Calculated properties

Mo3 Nb1 Ta2 (space group Amm2) was studied in DFT (LDA), where its unit cell volume (Z = 2) equals 193.3 Å³ and its volume per atom equals 16.10 Å³. Mo4C3 (space group R3m) was studied in DFT (r2SCAN), where its unit cell volume (hexagonal axes) equals 235.3 Å³ and its number of atoms in the cell equals 21. Al1 In1 Sc1 Y1 (space group F-43m) was studied in SevenNet-0 (machine-learned potential), where its volume of the conventional unit cell (16 atoms) equals 370.2 Å³. Ni1 Ru1 Si2 (space group P21) was studied in SevenNet-l3i5 (machine-learned potential), where its unit-cell volume (8 atoms) equals 98.85 Å³. Within DFT (PBEsol), S1 Sn3 (space group Pmm2) is found to have a cell volume V (4 atoms) of 104.4 Å³ and a volume per atom of 26.11 Å³. Mg1 Pb4 Se1 Te4 (space group I4/mmm) was studied in SevenNet-l3i5 (machine-learned potential), where its volume of the conventional unit cell equals 664.2 Å³, its number of formula units Z equals 2 and its volume per atom equals 33.21 Å³. Within DFT (r2SCAN), As5 Ga3 In4 P2 (space group R3m) is found to have a unit cell volume (hexagonal axes, Z = 3) of 1061 Å³ and a volume per atom of 25.26 Å³. Co4 Ge6 Ti1 (space group I-42m) was studied in MACE-MPA-0 (machine-learned potential), where its unit-cell volume (Z = 2) equals 319.2 Å³. Bi1 Cl6 Cs2 Na1 (space group Fm-3m) was studied in revPBE+D3, where its conventional cell volume (Z = 4) equals 1316 Å³. Within r²SCAN+U, Cu2Ge3O8 (space group C2/m) is found to have a volume of the unit cell of 267.8 Å³ and a number of formula units Z of 2. Within PET-OMAD-S (machine-learned potential), C1 Ge1 Si2 (space group P-4m2) is found to have a unit-cell volume (Z = 2) of 119.7 Å³ and a volume per atom of 14.96 Å³. Ca2 Cu3 La2 O8 (space group I4/mmm) was studied in r²SCAN+U, where its volume of the conventional unit cell (30 atoms) equals 375.6 Å³ and its volume per atom equals 12.52 Å³. Ge1 Rh1 Te1 (space group Pbca) was studied in DFT (PBEsol), where its cell volume V equals 464.6 Å³, its number of atoms in the cell equals 24 and its volume per atom equals 19.36 Å³. Hg1 Nb1 (space group Pmma) was studied in SevenNet-l3i5 (machine-learned potential) (remark: doubtful: it relaxed to a cell whose proportions differ from the given one's by over 8%), where its volume of the conventional unit cell (4 atoms) equals 77.91 Å³. Within r²SCAN+rVV10, Bi2 Ra2 Tl1 (space group Immm) is found to have a volume of the unit cell of 413.1 Å³, a number of formula units Z of 2 and a volume per atom of 41.31 Å³. Within DFT (PBEsol), Ag2 La1 (space group Fd-3m) is found to have a cell volume (Z = 8) of 529.3 Å³.